Computed values

Within MACE-MPA-0 (machine-learned potential), Mn₃As [Cmcm, #63] (remark: not the ground state) is found to have a unit cell volume (16 atoms) of 204.2 Å³.
WAlN₂ [P3m1, #156] was studied in vdW-DF-cx, where its unit cell volume equals 44.32 Å³, its number of formula units Z equals 1 and its volume per atom equals 11.08 Å³.